Calculated properties

* SrRhF7 [P-1]: r2SCAN meta-GGA decomposition energy per F2 released 1.28 eV per molecule, first-stage gravimetric F2 release capacity 5.9 %